Crystal	Space group	Theory	Result
La₂Cu₃AuAs₄	P4̄m2, #115	r2SCAN meta-GGA	interband imaginary permittivity ε″ at 3 eV 14; interband imaginary permittivity ε″ at 5 eV 7.6
Bi₂MgTiO₆	R3, #146	r2SCAN meta-GGA	G-modulus 44 GPa; Young's modulus of elasticity 115 GPa
Ti4Co2In5	P2/m	r2SCAN meta-GGA	G-modulus 64.6 GPa; Young's modulus of elasticity 160 GPa; lateral contraction ratio ν 0.24; theoretical density 7.43 g/cm^3; bulk modulus (K) 103 GPa; universal anisotropic index 0.16
rock-salt TlCl	Fm-3m	r²SCAN+rVV10 shifted to the HSE06 gap	direct absorption onset at α = 10 μm⁻¹ 4.04 eV; direct optical absorption coefficient α at λ = 589 nm 0.00 per μm; theoretical maximum power conversion efficiency of a 0.5 μm thick solar cell from direct absorption 4.0 %